Cs2F5In in Cmmm, orthorhombic by DFT-r2SCAN => cell volume 343.7 Å³, number of formula units Z 2
Cs6HCl2F3 in C2/m by r2SCAN+rVV10 => cell volume (Z = 2) 762.7 Å³, volume per atom 31.78 Å³
FeZn2Al3Ga3 in P-62m by DFT-r2SCAN => cell volume 134.5 Å³, number of formula units Z 1, volume per atom 14.95 Å³
C8H10Br3NO8Pb in P-1, triclinic by r2SCAN+rVV10 => cell volume (Z = 2) 709.3 Å³, volume per atom 11.44 Å³
dhcp La in P63/mmc by vdW-DF-cx => cell volume (4 atoms) 135.6 Å³
TlBaHfTaO6 in F-43m by DFT-r2SCAN => cell volume (Z = 4) 557.2 Å³
NbSn2 in I4/mcm by DFT-r2SCAN => cell volume 269.5 Å³, number of atoms in the cell 12
ZrCoNiSi2 in I-4m2 by HISS => cell volume 135.9 Å³, number of formula units Z 2, volume per atom 13.59 Å³
BaCl4Zn in Pnna, orthorhombic by r2SCAN+rVV10 => cell volume 670.1 Å³, number of formula units Z 4
Cu3InO8P2 in C2/m, monoclinic by DFT-PBEsol => cell volume 319.1 Å³, number of formula units Z 2
S8Ta9 in P1, triclinic by DFT-PBEsol => cell volume (17 atoms) 296.3 Å³
Mg6Ir2Ag in P-3m1 by SCAN+rVV10 => cell volume (Z = 1) 148.7 Å³
Mg3Sn2 in R-3c, rhombohedral by DFT-r2SCAN => cell volume (hexagonal axes, Z = 6) 753.3 Å³
Al8As7BiS8Zn8 in Cm, monoclinic by r2SCANh => cell volume 1390 Å³, number of formula units Z 2
O4PRbZn in P21, monoclinic by DFT-r2SCAN => cell volume (28 atoms) 428.4 Å³, volume per atom 15.30 Å³
SrCaNb2O6 in P4/mmm by MACE-MPA-0 (machine-learned potential) => cell volume (10 atoms) 133.7 Å³